Computed values

crystal, symmetry, method, electronic specific-heat coefficient γ [mJ/(mol K²)]
tetragonal TiAlCo2, "P4/mmm, tetragonal", PBEsol+DMFT, 15.084